Task: estimate the HSE06 hybrid DFT result for CsTaB₂O₆ in Pmn2₁, no. 31.
Answer: calculated Eg 4.97 eV

Task: estimate the v2-sregTM result for RuIn₃ in P4₂/mnm, no. 136 (sheared by +3.6% between the [001] and [110] axes).
Answer: calculated Eg 0.16 eV

Task: estimate the HSE06 hybrid DFT result for C₁₄H₂₀N₂S₂ in P-1, no. 2.
Answer: calculated Eg 4.07 eV

Task: estimate the r2SCAN meta-GGA result for Hf₂PdGa in Amm2, no. 38.
Answer: calculated Eg 0.00 eV

Q: What does G0W0 with spin-orbit coupling give for orthorhombic perovskite lanthanum indate?
A: The calculated Eg is 4.69 eV.

Q: What does r²SCAN+rVV10 give for Ca4Se3S in P2/c?
A: The calculated Eg is 2.48 eV.

Q: What does HSE06 hybrid DFT give for zinc aluminum selenide in I-42m, no. 121 (+2% equibiaxial strain in (110), other strain components zero)?
A: The calculated Eg is 2.81 eV.
Measurements on unstrained ZnAl2Se4 (I-4) find a band gap of 3.5 eV (single crystal, 298 K).

Q: What does HSE03 give for PdNi2Zn in P4/mmm?
A: The calculated Eg is 0.00 eV.

Q: What does Hartree-Fock give for ordered InP₀.₈Sb₀.₂ in Cm, no. 8 (+1% [100] uniaxial strain)?
A: The calculated Eg is 5.80 eV.

Task: estimate the LDA (VWN) result for CrRh2Pb in I4/mmm (+1% biaxial strain in the (001) plane).
Answer: calculated Eg 0.00 eV

Task: estimate the HSE06 hybrid DFT result for Na₃BiCl₆ in R-3, no. 148.
Answer: calculated Eg 4.94 eV

Task: estimate the r2SCAN meta-GGA result for MgZrCu in P4/nmm, no. 129 (lattice parameters set to MgZrAg values).
Answer: calculated Eg 0.00 eV